Calculated properties

PET-MAD (a learned potential that was trained on r2SCAN), at its own relaxed structure and not DFT's predicts that rock-salt HfN (space group Fm-3m) has a volume of the conventional unit cell of 92.96 Å³, a number of formula units Z of 4 and a volume per atom of 11.62 Å³.
DFT (PBEsol) gives high quartz (SiO2) a volume of the conventional unit cell (Z = 3) of 124.5 Å³.
DFT (PBEsol) predicts that ZrCoGa2 (space group Cmcm) has a volume of the conventional unit cell (Z = 4) of 238.9 Å³.
hybrid DFT (HSE06) predicts that La2BiSbO8 (space group C2) has a volume of the conventional unit cell (Z = 2) of 343.1 Å³.
r2SCAN+rVV10 gives C14H16F2N2O3 (space group P-1) a volume of the conventional unit cell (74 atoms) of 649.7 Å³ and a volume per atom of 8.780 Å³.
DFT (r2SCAN) gives Mn5GeO8 (space group Imm2) a volume of the conventional unit cell of 309.7 Å³ and a number of formula units Z of 2.
optB88-vdW gives NaSrScF6 (space group P312) a volume of the conventional unit cell of 141.0 Å³ and a number of formula units Z of 1.
SevenNet-0+D3(BJ) (machine-learned potential) predicts that rock salt CsH (space group Fm-3m) has a volume of the conventional unit cell (8 atoms) of 248.8 Å³.